First-principles data

formula	symmetry	system	theory	result
ZnO (zinc oxide)	-	Ag$_\text{i}$ diffusion, charge state +1	r²SCAN	migration barrier in the (0 0 1) plane 0.41 eV; upper-bound estimate of the three-dimensional migration energy barrier 0.48 eV
zinc blende boron arsenide	F-43m	Mn$_\text{i}$ diffusion, charge state 0, unpaired electrons: 3	r²SCAN	E$_m$ (3D) 1.84 eV